Computed values

The Sc 2p3/2 core level of ScTa2Al4 in I4/mmm was studied in DFT-HSE06, where its binding energy from the Fermi level equals 398.41 eV.
Within DFT-r2SCAN, the Pb 4f core level of PbSe2 in I4/mcm (reference: lead, in space group 225) is found to have a binding energy from the Fermi level of 137.59 eV, a binding energy shift of 0.69 eV, an initial state part of the shift of 0.14 eV and a screening part of the shift of 0.55 eV.